Calculated properties

| Formula | Symmetry | System | Functional | Λ_median of heat-carrying phonons [nm] | Median group speed of heat-conducting phonon modes [km/s] | Median τph (heat carriers) [ps] |
|---|---|---|---|---|---|---|
| half-Heusler TmNiBi | - | T = 600 K | DFT (r2SCAN) | 19 | 2.1 | 8.1 |
| BaMg₂Se₃ | Immm | T = 600 K | r2SCAN+rVV10 | 3.7 | 2.1 | 2.1 |
| CaZnOS | Pnma | T = 300 K | DFT (r2SCAN) | 59 | 2.7 | 20 |
| Sr5Sn2As6 | Pbam | at 600 K | r2SCAN+rVV10 | 11 | 2.1 | 5.1 |
| potassium electro-sodalite (K₄Al₃Si₃O₁₂) | - | T = 600 K | DFT (r2SCAN) | 7.8 | 3.3 | 2.0 |
| ordered Hf₀.₅Zr₀.₅S₂ | C2/m | T = 300 K | r2SCAN+rVV10 | 75 | 3.2 | 25 |
| SrCuCr₂O₈ | P1̄ | T = 300 K | DFT (r2SCAN) | 2.7 | 2.2 | 1.3 |
| LiSrP | P6₃/mmc | T = 600 K | DFT (r2SCAN) | 8.8 | 3.1 | 2.8 |
| Ca₆GeO₈ | Fm3̄m | T = 600 K | DFT (r2SCAN) | 22 | 4.3 | 4.7 |
| LaYTe₃ | Cmcm | T = 300 K | r2SCAN+rVV10 | 6.7 | 1.6 | 5.1 |
| Rb2S2 | P-62m | at 300 K | r2SCAN+rVV10 | 18 | 1.7 | 9.5 |
| Ag₂CuMnO₄ | P2/m | T = 300 K | r2SCAN+U | 20 | 2.9 | 7.4 |
| Al₅O₃N₃ | Pmm2 | T = 600 K | DFT (r2SCAN) | 40 | 4.7 | 7.8 |
| ZnSiAsP | Cc | T = 300 K | DFT (r2SCAN) | 380 | 3.2 | 110 |
| CoGaV₃Se₈ | R3m | T = 600 K | DFT (r2SCAN) | 40 | 2.6 | 14 |
| BiGaCrO₆ | P4₂nm | T = 300 K | DFT (r2SCAN) | 35 | 3.0 | 9.4 |
| ordered Cd₀.₅Zn₀.₅S | Pmc2₁ | T = 300 K | DFT (r2SCAN) | 160 | 2.1 | 69 |
| SmZnPO | R-3m | at 300 K | DFT (r2SCAN) | 75 | 2.7 | 27 |
| AgGeO(AsO₄) | C2/c | T = 300 K | DFT (r2SCAN) | 9.2 | 2.4 | 4.7 |
| MnPtS₄ | C2/m | T = 300 K | r2SCAN+rVV10 | 120 | 2.7 | 36 |
| CaAl₁₂Si₄O₂₇ | P3̄ | T = 600 K | DFT (r2SCAN) | 9.7 | 5.4 | 2.0 |
| Sc₄SbN₃ | P6₃/mmc | T = 300 K | DFT (r2SCAN) | 17 | 2.9 | 5.7 |
| Sr2Ca2Sb2O | I4/mmm | at 600 K | r2SCAN+rVV10 | 14 | 2.5 | 5.5 |
| Ba₂SiS₄ | P2₁/m | T = 600 K | r2SCAN+rVV10 | 11 | 2.0 | 4.6 |
| double perovskite Ca₂ScSbO₆ | - | T = 300 K | DFT (r2SCAN) | 44 | 3.9 | 9.1 |
| BaY2Te4 | Cmcm | at 300 K | r2SCAN+rVV10 | 9.3 | 1.4 | 7.3 |
| BaSrNI | R-3m | at 300 K | r2SCAN+rVV10 | 10 | 1.8 | 6.1 |
| Ba4GaSbO8 | Cmmm | at 600 K | DFT (r2SCAN) | 15 | 2.5 | 5.3 |
| Zn₂GaCr₃Te₈ | R3̄m | T = 300 K | r2SCAN+rVV10 | 150 | 2.1 | 58 |
| ZnInAlTeSe₃ | P1 | T = 300 K | r2SCAN+rVV10 | 87 | 1.9 | 41 |
| BaZn(SO₄)₂ | P3̄ | T = 300 K | DFT (r2SCAN) | 10 | 2.4 | 3.5 |
| Ho₂NiB₄O₁₀ | P2₁/c | T = 600 K | r2SCAN+U | 32 | 3.7 | 9.4 |